DFT results

Within RPBE, the (010) FeGaAl surface (Pmmm, No. 47) is found to have an E_ad of C using RPBE of 2.11 eV.